FOTi (R$\bar{3}$m, no. 166) / PET-OMat-S (machine-learned potential) / unit-cell volume (hexagonal axes) 188.6 Å³ / number of formula units Z 6
CsRbBr2 (P4/mmm) / PBE+D3(BJ) / unit-cell volume 148.8 Å³ / number of formula units Z 1
Ni-Cu-Hg compound NiCuHg$_{4}$ (P4/mmm, no. 123) / r2SCAN meta-GGA / unit-cell volume (6 atoms) 119.4 Å³
Tl2Ga2AlN5 (R3m) / r2SCAN meta-GGA / unit-cell volume (hexagonal axes, 30 atoms) 402.4 Å³ / volume per atom 13.41 Å³
Cu$_{4}$GeS$_{4}$SiTe$_{4}$Zn$_{2}$ (Amm2, no. 38) / GGA-PBEsol / unit-cell volume (32 atoms) 700.3 Å³
lead cadmium zinc selenide (PbCd$_{16}$Zn$_{15}$Se$_{32}$) (I$\bar{4}$m2, no. 119) / HSE06 hybrid DFT / unit-cell volume (128 atoms) 3377 Å³
copper zinc gallium telluride (Cu$_{2}$ZnGaTe$_{4}$) (I$\bar{4}$, no. 82) / HSE06 hybrid DFT / unit-cell volume (Z = 2) 436.4 Å³ / volume per atom 27.28 Å³
BiGeNaTe$_{3}$ (P3m1, no. 156) / GGA-PBEsol / unit-cell volume 179.9 Å³ / number of formula units Z 1
Ag$_{2}$SeSrTe (P3m1, no. 156) / GGA-PBEsol / unit-cell volume 129.4 Å³ / number of formula units Z 1
Po$_{2}$Rb$_{3}$SeTaTe (Cm, no. 8) / r2SCAN+D3(BJ)-ATM / unit-cell volume 674.7 Å³ / number of formula units Z 2 / volume per atom 42.17 Å³
Ti-Rh-Ni compound TiRh$_{2}$Ni (P4/mmm, no. 123) / GGA-PBEsol / unit-cell volume (4 atoms) 51.75 Å³
Nb-Mo-Ag-Al compound NbMoAgAl$_{5}$ (Pmm2, no. 25) / MACE-MPA-0 (machine-learned potential) / unit-cell volume 123.6 Å³ / number of formula units Z 1
SbSI (P21/m) / r2SCAN+D4 / unit-cell volume (Z = 2) 190.9 Å³ / volume per atom 31.81 Å³
O$_{4}$SeSr (I4$_{1}$/a, no. 88) / GGA-PBEsol / unit-cell volume (Z = 4) 330.3 Å³
MoIr3 (P63/mmc) / PET-OMAD-S (machine-learned potential) / unit-cell volume 113.7 Å³ / number of formula units Z 2 / volume per atom 14.21 Å³
Nb-W-Co-Al compound Nb$_{4}$W$_{2}$CoAl (R$\bar{3}$m, no. 166) / GGA-PBEsol / unit-cell volume (hexagonal axes, Z = 3) 383.2 Å³
YTeS (Cm) / r2SCAN meta-GGA / unit-cell volume (Z = 4) 348.5 Å³
indium aluminum phosphide (In$_{4}$AlP$_{5}$) (Imm2, no. 44) / GGA-PBE / unit-cell volume 502.8 Å³ / number of formula units Z 2
calcium gold germanide (Ca$_{2}$Au$_{7}$Ge) (P$\bar{4}$m2, no. 115) / r2SCAN meta-GGA / unit-cell volume 210.7 Å³ / number of atoms in the cell 10
gold silicide (AuSi$_{2}$) (Pbca, no. 61) / r2SCAN meta-GGA / unit-cell volume (24 atoms) 419.1 Å³
Se$_{3}$TeZn$_{4}$ (R3m, no. 160) / optB88-vdW / unit-cell volume (hexagonal axes, 24 atoms) 593.0 Å³
C$_{3}$N$_{6}$Sm$_{2}$ (C2/m, no. 12) / r2SCAN meta-GGA / unit-cell volume (22 atoms) 298.8 Å³ / volume per atom 13.58 Å³
Ta-Nb-Pd compound Ta$_{2}$Nb$_{2}$Pd (I4/mmm, no. 139) / r2SCAN meta-GGA / unit-cell volume 173.7 Å³ / number of formula units Z 2
NaAu2Sb (Fm-3m) / SevenNet-l3i5 (machine-learned potential) / unit-cell volume 337.2 Å³ / number of formula units Z 4
calcium vanadium technetium oxide (CaV$_{2}$TcO$_{8}$) (C2/m, no. 12) / HSE06 hybrid DFT / unit-cell volume (24 atoms) 333.4 Å³
AsSb$_{3}$Te$_{3}$ (R$\bar{3}$m, no. 166) / r2SCAN+rVV10 / unit-cell volume (hexagonal axes) 1284 Å³ / number of formula units Z 6
potassium sodium mercury arsenide (K$_{2}$Na$_{2}$HgAs$_{2}$) (R$\bar{3}$m, no. 166) / PET-MAD-S 1.6 (machine-learned potential) / unit-cell volume (hexagonal axes, 21 atoms) 702.5 Å³ / volume per atom 33.45 Å³
B$_{2}$GaP$_{2}$Sb (P3m1, no. 156) / vdW-DF3-opt1 / unit-cell volume 99.74 Å³ / number of atoms in the cell 6
SnGeO4 (Cmmm) / GGA-PBEsol / unit-cell volume 129.5 Å³ / number of formula units Z 2
Y3Ni3InSb2 (Imm2) / r2SCAN meta-GGA / unit-cell volume 387.7 Å³ / number of atoms in the cell 18
N$_{2}$OU$_{3}$ (C2/m, no. 12) / r2SCAN meta-GGA / unit-cell volume 351.8 Å³ / number of formula units Z 4
F$_{2}$O$_{6}$PtSe$_{2}$ (P$\bar{3}$, no. 147) / DFT-LDA (remark: doubtful: it relaxed to a cell whose proportions differ from the given one's by over 8%) / unit-cell volume 140.1 Å³ / number of formula units Z 1 / volume per atom 12.73 Å³